Pu2CeO4 (Fd-3m, cubic) was studied in r²SCAN+U, where its magnitude of the spin contribution to the cerium magnetic moment in the presence of SOC equals 1.11 μB, its magnitude of the spin contribution to the plutonium magnetic moment in the presence of SOC equals 4.34 μB and its net spin moment with SOC equals 11.67 μB per formula unit.